According to SCAN, Ba8Ge2AsP (I4/mmm) (remark: doubtful: it includes the strain energy of another functional's geometry) has an energy of mixing ΔE_mix (reference states: Ba₄GeP and Ba₄GeAs, both in space group P4/mmm) of 0.248 meV per atom.